Calculated properties

Within r2SCAN meta-GGA, YAlSi (P-6m2) is found to have a stiffness coefficient c11 of 202 GPa, a stiffness coefficient c12 of 77.0 GPa, a stiffness coefficient c13 of 42.7 GPa, a stiffness coefficient c33 of 117 GPa and a stiffness coefficient c44 of 70.3 GPa. Within r2SCAN meta-GGA, NaYPO4F (C2/m, No. 12) is found to have a stiffness coefficient c11 of 192 GPa, a stiffness coefficient c12 of 49.3 GPa, a stiffness coefficient c13 of 91.8 GPa, a stiffness coefficient c22 of 251 GPa, a stiffness coefficient c23 of 55.8 GPa and a stiffness coefficient c33 of 189 GPa. Within r2SCAN meta-GGA, intermetallic BaSr6Mg2 (C2/m, No. 12) is found to have a stiffness coefficient c44 of 11.8 GPa, a stiffness coefficient c55 of 6.1 GPa, a stiffness coefficient c66 of 11.0 GPa, a stiffness coefficient c15 of -2.7 GPa, a stiffness coefficient c25 of 0.7 GPa and a stiffness coefficient c35 of 2.3 GPa. ZnNiF5 (zinc nickel fluoride) (P21/c, No. 14) was studied in r2SCAN+U, where its stiffness coefficient c11 equals 98.3 GPa, its stiffness coefficient c12 equals 73.0 GPa, its stiffness coefficient c13 equals 31.6 GPa, its stiffness coefficient c22 equals 171 GPa, its stiffness coefficient c23 equals 48.0 GPa and its stiffness coefficient c33 equals 104 GPa. intermetallic CaLaCu (Cmcm, No. 63) was studied in r2SCAN meta-GGA, where its stiffness coefficient c11 equals 41.8 GPa, its stiffness coefficient c12 equals 16.9 GPa, its stiffness coefficient c13 equals 21.0 GPa, its stiffness coefficient c22 equals 29.9 GPa, its stiffness coefficient c23 equals 30.0 GPa and its stiffness coefficient c33 equals 46.4 GPa. MgGaAlTe4 (magnesium gallium aluminum telluride) (I-4, No. 82) was studied in r2SCAN+rVV10, where its stiffness coefficient c11 equals 47.0 GPa, its stiffness coefficient c12 equals 20.0 GPa, its stiffness coefficient c13 equals 27.4 GPa, its stiffness coefficient c33 equals 46.0 GPa, its stiffness coefficient c44 equals 26.2 GPa and its stiffness coefficient c66 equals 21.3 GPa. Within r2SCAN meta-GGA, CoRh5Zn4 (P4/mmm) is found to have a stiffness coefficient c11 of 272 GPa, a stiffness coefficient c12 of 166 GPa, a stiffness coefficient c13 of 166 GPa, a stiffness coefficient c33 of 266 GPa, a stiffness coefficient c44 of 116 GPa and a stiffness coefficient c66 of 118 GPa. Within r2SCAN+rVV10 and r2SCAN, ordered In0.2Al0.8Sb (Imm2, No. 44) is found to have a stiffness coefficient c44 of 38.5 GPa, a stiffness coefficient c55 of 38.4 GPa and a stiffness coefficient c66 of 20.6 GPa. zirconium selenite (Zr(SeO3)2) (P21/c, No. 14) was studied in r2SCAN meta-GGA, where its stiffness coefficient c46 equals 30.2 GPa. Zn2GaO2N (Cmc21) was studied in r2SCAN meta-GGA, where its stiffness coefficient c11 equals 245 GPa, its stiffness coefficient c12 equals 126 GPa, its stiffness coefficient c13 equals 104 GPa, its stiffness coefficient c22 equals 252 GPa, its stiffness coefficient c23 equals 102 GPa and its stiffness coefficient c33 equals 281 GPa. intermetallic Pd2Pt8Zn (C2/m, No. 12) was studied in r2SCAN meta-GGA, where its stiffness coefficient c11 equals 321 GPa, its stiffness coefficient c12 equals 216 GPa, its stiffness coefficient c13 equals 182 GPa, its stiffness coefficient c22 equals 308 GPa, its stiffness coefficient c23 equals 212 GPa and its stiffness coefficient c33 equals 330 GPa. intermetallic Y2CoNiGa4 (Amm2, No. 38) was studied in r2SCAN meta-GGA, where its stiffness coefficient c11 equals 163 GPa, its stiffness coefficient c12 equals 106 GPa, its stiffness coefficient c13 equals 49.6 GPa, its stiffness coefficient c22 equals 167 GPa, its stiffness coefficient c23 equals 64.9 GPa and its stiffness coefficient c33 equals 130 GPa. C9H9Br3 (P-1, No. 2) was studied in r2SCAN+rVV10, where its stiffness coefficient c11 equals 17.8 GPa, its stiffness coefficient c12 equals 3.5 GPa, its stiffness coefficient c13 equals 8.1 GPa, its stiffness coefficient c22 equals 36.0 GPa, its stiffness coefficient c23 equals 7.6 GPa and its stiffness coefficient c33 equals 27.8 GPa. LaAgSn2Te4 (lanthanum silver tin telluride) (P2/m, No. 10) was studied in r2SCAN+rVV10, where its stiffness coefficient c44 equals 30.9 GPa, its stiffness coefficient c55 equals 29.8 GPa, its stiffness coefficient c66 equals 18.9 GPa, its stiffness coefficient c15 equals -13.5 GPa, its stiffness coefficient c25 equals 11.2 GPa and its stiffness coefficient c35 equals -0.2 GPa. Within r2SCAN meta-GGA, Sc2ZrAuN (P4/mmm) is found to have a stiffness coefficient c11 of 263 GPa, a stiffness coefficient c12 of 90.3 GPa, a stiffness coefficient c13 of 72.2 GPa, a stiffness coefficient c33 of 317 GPa, a stiffness coefficient c44 of 86.0 GPa and a stiffness coefficient c66 of 75.4 GPa. Within r2SCAN meta-GGA, LaCuAgZn3 (P-6m2) is found to have a stiffness coefficient c11 of 131 GPa, a stiffness coefficient c12 of 60.9 GPa, a stiffness coefficient c13 of 65.1 GPa, a stiffness coefficient c33 of 151 GPa and a stiffness coefficient c44 of 41.1 GPa. Within r2SCAN meta-GGA, Sc8SbAs3Te4 (R-3m, No. 166) is found to have a stiffness coefficient c11 of 137 GPa, a stiffness coefficient c12 of 38.6 GPa, a stiffness coefficient c13 of 49.4 GPa, a stiffness coefficient c33 of 124 GPa, a stiffness coefficient c44 of 58.4 GPa and a stiffness coefficient c14 of -15.9 GPa. Within r2SCAN+rVV10, C10H4Br4N2 (P-1) is found to have a stiffness coefficient c24 of -3.9 GPa, a stiffness coefficient c25 of 2.7 GPa, a stiffness coefficient c26 of -0.5 GPa, a stiffness coefficient c34 of 0.4 GPa, a stiffness coefficient c35 of -3.7 GPa and a stiffness coefficient c36 of -1.7 GPa. Within r2SCAN meta-GGA, LuB2C (Pbam, No. 55) is found to have a stiffness coefficient c11 of 475 GPa, a stiffness coefficient c12 of 117 GPa, a stiffness coefficient c13 of 54.3 GPa, a stiffness coefficient c22 of 584 GPa, a stiffness coefficient c23 of 59.2 GPa and a stiffness coefficient c33 of 310 GPa. LaPt5Sb (lanthanum platinum antimonide) (R-3, No. 148) was studied in r2SCAN meta-GGA (remark: elastically unstable), where its stiffness coefficient c11 equals 219 GPa, its stiffness coefficient c12 equals 189 GPa, its stiffness coefficient c13 equals 112 GPa, its stiffness coefficient c33 equals 323 GPa, its stiffness coefficient c44 equals 9.7 GPa and its stiffness coefficient c14 equals 25.7 GPa. Within r2SCAN meta-GGA, LuCuW2O8 (P2/c) is found to have a stiffness coefficient c11 of 248 GPa, a stiffness coefficient c12 of 81.7 GPa, a stiffness coefficient c13 of 112 GPa, a stiffness coefficient c22 of 138 GPa, a stiffness coefficient c23 of 82.0 GPa and a stiffness coefficient c33 of 207 GPa. Within r2SCAN meta-GGA, Sc2W3O12 (Pbcn) is found to have a stiffness coefficient c11 of 51.5 GPa, a stiffness coefficient c12 of 6.5 GPa, a stiffness coefficient c13 of 2.1 GPa, a stiffness coefficient c22 of 95.5 GPa, a stiffness coefficient c23 of 45.9 GPa and a stiffness coefficient c33 of 92.6 GPa. Within r2SCAN+U, diuranium oxide phosphate (U2O(PO4)2) (Cmce, No. 64) is found to have a stiffness coefficient c44 of 38.5 GPa, a stiffness coefficient c55 of 24.7 GPa and a stiffness coefficient c66 of 18.7 GPa. Within r2SCAN meta-GGA, intermetallic Fe6IrGa (R-3m, No. 166) is found to have a stiffness coefficient c11 of 324 GPa, a stiffness coefficient c12 of 135 GPa, a stiffness coefficient c13 of 90.7 GPa, a stiffness coefficient c33 of 340 GPa, a stiffness coefficient c44 of 55.4 GPa and a stiffness coefficient c14 of -42.3 GPa.